Computed values

SrPtCu (space group P-6m2) by DFT (r2SCAN) => volume of the conventional unit cell 67.14 Å³, number of atoms in the cell 3
Ag2SnSb2 (space group R-3m) by DFT (r2SCAN) => volume of the conventional unit cell (hexagonal axes) 369.1 Å³, number of formula units Z 3
NbCu2Zn3 (space group P4/mmm) by AM05 => volume of the conventional unit cell 80.27 Å³, number of formula units Z 1, volume per atom 13.38 Å³
GeH3BrClF (space group Pnma) by rVV10 => volume of the conventional unit cell (28 atoms) 526.7 Å³
SrYCo₄C₄ (space group #22) by revPBE => volume of the conventional unit cell 475.2 Å³, number of atoms in the cell 40, volume per atom 11.88 Å³
C₈H₁₄N₄S (space group #2) by r2SCAN+rVV10 => volume of the conventional unit cell 479.5 Å³, number of formula units Z 2, volume per atom 8.880 Å³
HfTiO4 (space group P-4m2) by revPBE => volume of the conventional unit cell (6 atoms) 66.02 Å³
Eu₃In₂P₄ (space group #58) by vdW-DF2 => volume of the conventional unit cell 500.4 Å³, number of formula units Z 2